zinc-blende ZnS (space group F-43m)
functional: DFT (r2SCAN)
mean linear thermal expansivity at 1000 K: 8.2 ×10⁻⁶ K⁻¹
mean linear thermal expansivity at 1300 K: 8.3 ×10⁻⁶ K⁻¹

zincblende beryllium sulphide (space group #216)
functional: DFT (r2SCAN)
mean linear thermal expansivity at 100 K: 1.0 ×10⁻⁶ K⁻¹
mean linear thermal expansivity at 200 K: 4.2 ×10⁻⁶ K⁻¹
mean linear thermal expansivity at 300 K: 6.6 ×10⁻⁶ K⁻¹
mean linear thermal expansivity at 400 K: 7.9 ×10⁻⁶ K⁻¹
mean linear thermal expansivity at 500 K: 8.6 ×10⁻⁶ K⁻¹
mean linear thermal expansivity at 700 K: 9.3 ×10⁻⁶ K⁻¹

Li4TaNb3O12 (space group R3)
functional: DFT (r2SCAN)
mean linear thermal expansivity at 200 K: 9.7 ×10⁻⁶ K⁻¹
mean linear thermal expansivity at 300 K: 12.2 ×10⁻⁶ K⁻¹
mean linear thermal expansivity at 400 K: 13.3 ×10⁻⁶ K⁻¹
mean linear thermal expansivity at 500 K: 13.9 ×10⁻⁶ K⁻¹
mean linear thermal expansivity at 700 K: 14.5 ×10⁻⁶ K⁻¹
mean linear thermal expansivity at 1000 K: 14.8 ×10⁻⁶ K⁻¹

Zn4TeSe3 (space group #215)
functional: r2SCAN+rVV10
mean linear thermal expansivity at 1000 K: 8.4 ×10⁻⁶ K⁻¹
mean linear thermal expansivity at 1300 K: 8.4 ×10⁻⁶ K⁻¹

orthorhombic molybdenum digermanide
functional: DFT (r2SCAN)
mean linear thermal expansivity at 100 K: 4.4 ×10⁻⁶ K⁻¹
mean linear thermal expansivity at 200 K: 7.0 ×10⁻⁶ K⁻¹
mean linear thermal expansivity at 300 K: 7.8 ×10⁻⁶ K⁻¹
mean linear thermal expansivity at 400 K: 8.1 ×10⁻⁶ K⁻¹
mean linear thermal expansivity at 500 K: 8.2 ×10⁻⁶ K⁻¹
mean linear thermal expansivity at 700 K: 8.4 ×10⁻⁶ K⁻¹

rhombohedral tricalcium silicate (space group #160)
functional: DFT (r2SCAN)
mean linear thermal expansivity at 1000 K: 10.8 ×10⁻⁶ K⁻¹
mean linear thermal expansivity at 1300 K: 10.9 ×10⁻⁶ K⁻¹

TaW3 (space group #71)
functional: DFT (r2SCAN)
mean linear thermal expansivity at 1000 K: 4.8 ×10⁻⁶ K⁻¹
mean linear thermal expansivity at 1300 K: 4.8 ×10⁻⁶ K⁻¹

alpha-germanium monotelluride (space group #160)
functional: r2SCAN+rVV10
mean linear thermal expansivity at 1000 K: 14.3 ×10⁻⁶ K⁻¹

CsCl-type zirconium cobalt
functional: DFT (r2SCAN)
mean linear thermal expansivity at 100 K: 4.9 ×10⁻⁶ K⁻¹
mean linear thermal expansivity at 200 K: 7.0 ×10⁻⁶ K⁻¹
mean linear thermal expansivity at 300 K: 7.5 ×10⁻⁶ K⁻¹
mean linear thermal expansivity at 400 K: 7.7 ×10⁻⁶ K⁻¹
mean linear thermal expansivity at 500 K: 7.8 ×10⁻⁶ K⁻¹
mean linear thermal expansivity at 700 K: 7.8 ×10⁻⁶ K⁻¹

chalcopyrite CdGeAs2 (space group I-42d)
functional: r2SCAN+rVV10
mean linear thermal expansivity at 1000 K: 6.7 ×10⁻⁶ K⁻¹
mean linear thermal expansivity at 1300 K: 6.8 ×10⁻⁶ K⁻¹

Pb2ZrTiO6 (PZT 50/50) (space group #99)
functional: DFT (r2SCAN)
mean linear thermal expansivity at 100 K: 1.4 ×10⁻⁶ K⁻¹
mean linear thermal expansivity at 200 K: 2.5 ×10⁻⁶ K⁻¹
mean linear thermal expansivity at 300 K: 3.2 ×10⁻⁶ K⁻¹
mean linear thermal expansivity at 400 K: 3.6 ×10⁻⁶ K⁻¹
mean linear thermal expansivity at 500 K: 3.8 ×10⁻⁶ K⁻¹
mean linear thermal expansivity at 700 K: 4.0 ×10⁻⁶ K⁻¹

BaGe2O5 (barium digermanate) (space group #64)
functional: DFT (r2SCAN)
mean linear thermal expansivity at 100 K: 6.1 ×10⁻⁶ K⁻¹
mean linear thermal expansivity at 200 K: 9.0 ×10⁻⁶ K⁻¹
mean linear thermal expansivity at 300 K: 10.5 ×10⁻⁶ K⁻¹
mean linear thermal expansivity at 400 K: 11.2 ×10⁻⁶ K⁻¹
mean linear thermal expansivity at 500 K: 11.6 ×10⁻⁶ K⁻¹
mean linear thermal expansivity at 700 K: 12.0 ×10⁻⁶ K⁻¹

SrIrIn2 (space group #63)
functional: DFT (r2SCAN)
mean linear thermal expansivity at 100 K: 11.2 ×10⁻⁶ K⁻¹
mean linear thermal expansivity at 200 K: 13.1 ×10⁻⁶ K⁻¹
mean linear thermal expansivity at 300 K: 13.5 ×10⁻⁶ K⁻¹
mean linear thermal expansivity at 400 K: 13.7 ×10⁻⁶ K⁻¹
mean linear thermal expansivity at 500 K: 13.8 ×10⁻⁶ K⁻¹
mean linear thermal expansivity at 700 K: 14.0 ×10⁻⁶ K⁻¹

L12 titanium trialuminide
functional: DFT (r2SCAN)
mean linear thermal expansivity at 100 K: 4.7 ×10⁻⁶ K⁻¹
mean linear thermal expansivity at 200 K: 9.5 ×10⁻⁶ K⁻¹
mean linear thermal expansivity at 300 K: 11.1 ×10⁻⁶ K⁻¹
mean linear thermal expansivity at 400 K: 11.8 ×10⁻⁶ K⁻¹
mean linear thermal expansivity at 500 K: 12.1 ×10⁻⁶ K⁻¹
mean linear thermal expansivity at 700 K: 12.5 ×10⁻⁶ K⁻¹
experimental value: TiAl3 (I4/mmm): linear thermal expansion coefficient = 10.65 10⁻⁶/K (293 to 1143 K)

monoclinic GaAlO3 (space group C2/m)
functional: DFT (r2SCAN)
mean linear thermal expansivity at 1300 K: 7.2 ×10⁻⁶ K⁻¹

luzonite-type InGa3P4
functional: DFT (r2SCAN)
mean linear thermal expansivity at 1000 K: 6.4 ×10⁻⁶ K⁻¹
mean linear thermal expansivity at 1300 K: 6.5 ×10⁻⁶ K⁻¹